Calculated properties

According to PET-OMAD-S (machine-learned potential), S in Pmma, no. 51 (remark: doubtful: it relaxed to a cell whose proportions differ from the given one's by over 8%) has a cell volume V of 79.78 Å³ and a number of atoms in the cell of 4.
According to SevenNet-0 (machine-learned potential), Ca₂MnVO₆ in P4/mmm, no. 123 has a volume of the unit cell (Z = 1) of 113.5 Å³.
At the r²SCAN level, Y3TiN4 in Cmmm shows a unit cell volume of 210.7 Å³ and a number of atoms in the cell of 16.
According to r²SCAN, SrIr₂P₂ in I4/mmm, no. 139 has a cell volume of 186.9 Å³ and a number of formula units Z of 2.
According to r²SCAN+rVV10, LaAg in Pm3̄m, no. 221 has a unit cell volume of 54.62 Å³ and a number of formula units Z of 1.
At the GGA-PBEsol level, L12 MnPt₃ shows a cell volume V (4 atoms) of 58.10 Å³ and a volume per atom of 14.53 Å³.
At the LDA level, hexagonal Ag2O in P-3m1 shows a unit cell volume of 39.16 Å³ and a number of formula units Z of 1.
According to r²SCAN+D3(BJ), SnP in R3̄m, no. 166 has a unit cell volume (hexagonal axes) of 321.0 Å³ and a number of formula units Z of 6.